DFT results

Formula  Space group  Case  Functional  Remark  Result
Mg14InAl  P4/mmm  -  r2SCAN  -  interband ε2 (3 eV) 3.2; interband ε2 (5 eV) 0.64
Pd6CuSn2  C2/m  -  r2SCAN  -  formation energy -0.42 eV/atom
L12 HfPt3  -  -2.25% biaxial strain in the (001) plane, other dimensions held  LDA  -  lowest optical phonon at the zone centre (negative if imaginary) 128.0 cm⁻¹
C14H15BrINO2  P-1  -  r2SCAN+rVV10  -  quadrupole coupling size (I) 1879 MHz; highest NQR line (I) 563 MHz; field gradient Vzz (Br) 73.5 ×10²¹ V/m²; field gradient's asymmetry (Br) 0.11; quadrupole coupling size (Br) 549 MHz; highest NQR line (Br) 275 MHz
HfCuAl2  Cmcm  -  r2SCAN  -  field gradient Vzz (Hf) -6.38 ×10²¹ V/m²; field gradient's asymmetry (Hf) 0.91; quadrupole coupling size (Hf) 520 MHz; highest NQR line (Hf) 102 MHz; field gradient Vzz (Cu) 3.88 ×10²¹ V/m²; field gradient's asymmetry (Cu) 0.81
Li2MgThTe4  P2/m  -  HSE06  without LO-TO splitting  highest zone-center phonon 248 cm-1
Bi2MgO4  C2/m  Bi self-interstitial, in the growth that favours it most  r2SCAN with HSE06 band edges  -  formation energy with Fermi level in mid gap 1.71 eV
Y2Co2In  P4/mbm  -  PBEsol+SOC  doubtful  largest spin moment on one atom 0.442 μB
Rb2ZnSn  Cmcm  -  HSE06  -  computed band gap 0.83 eV
Ba2GeIr3O12  R-3m  -  r2SCAN  -  field gradient Vzz (Ba) -0.82 ×10²¹ V/m²; field gradient's asymmetry (Ba) 0.00; quadrupole coupling size (Ba) 4.67 MHz; highest NQR line (Ba) 2.33 MHz
Ba2PdAl3  P63/mmc  -  r2SCAN  -  elastic constant (C11) 50.0 GPa; elastic constant (C12) 19.6 GPa; elastic constant (C13) 32.5 GPa; elastic constant (C33) 113 GPa; elastic constant (C44) 31.1 GPa
Cu7GaAl4  P-1  -  HISS  -  density of states within about 0.4 eV of the Fermi level 0.169 states/eV per atom
Sb2TeS2  C2/m  -  Boltzmann equation in r2SCAN+rVV10  -  share of the lattice thermal conductivity that is tunnelling between modes at 300 K by the Boltzmann equation in r2SCAN 19.03 %; mean width of the phonons, as a share of their frequency, at 300 K by the Boltzmann equation in r2SCAN 7.98 %; mean lattice thermal conductivity at 300 K by the Boltzmann equation in r2SCAN 1.04 W/(m K)
Sn5STe4  R-3m  at 6 GPa  r2SCAN  -  volume 27.6 Å³/atom
CsRbTiS3  C2/m  -  r2SCAN+rVV10  -  elastic constant (C46) -0.2 GPa
BaYCuSe3  Cmcm  -  HSE06  -  computed band gap 1.84 eV
HgBeTe2  I-42d  -  r2SCAN+rVV10  -  vibrational free energy (50 K) 31 meV/atom; vibrational free energy (100 K) 24 meV/atom; vibrational free energy (200 K) -1 meV/atom; vibrational free energy (298 K) -37 meV/atom; vibrational free energy (600 K) -189 meV/atom; vibrational free energy (1000 K) -450 meV/atom
Y2ScRh3  Cmmm  -  r2SCAN  -  electrons per atom (filled shells, Y 4d) 2.0; band centre from the Fermi level (filled shells, Y 4d) -2.67 eV; electrons per atom (filled shells, Sc 3d) 1.7; band centre from the Fermi level (filled shells, Sc 3d) -2.47 eV; electrons per atom (filled shells, Rh 4d) 8.4; band centre from the Fermi level (filled shells, Rh 4d) -2.62 eV
V5NiRu6  Immm  -  r2SCAN  -  site moments (Ni) -0.61 μB
Na3Co(AsO4)(BO3)  P21/m  -  r2SCAN+U  -  energy above hull 50 meV/atom; density 3.61 g/cm³
Mn(OH)Cl  Pnma  -  r2SCAN+U+rVV10  -  mean on site force constant (Mn) 127 N/m; mean on site force constant (O) 378 N/m; mean on site force constant (H) 277 N/m; mean on site force constant (Cl) 61 N/m
Hf2ZrAgN  P4/mmm  -  r2SCAN  -  plasma frequency 4.05 eV; rms Fermi velocity 5.05 ×10⁵ m/s; resistivity times mean free path 15.3 ×10⁻¹⁶ Ω m²; lowest plasma frequency 3.95 eV; highest plasma frequency 4.24 eV; resistivity times mean free path along best axis 14.4 ×10⁻¹⁶ Ω m²
TlAtO3  R3m  -  r2SCAN  -  field gradient Vzz (Tl) -0.021 ×10²¹ V/m²; field gradient's asymmetry (Tl) 0.00; field gradient Vzz (At) -59.0 ×10²¹ V/m²; field gradient's asymmetry (At) 0.00; field gradient Vzz (O) 12.9 ×10²¹ V/m²; field gradient's asymmetry (O) 0.00
ZnIrAsO6  P-31c  -  r2SCAN  may be too low, without LO-TO splitting  highest phonon frequency 717 cm-1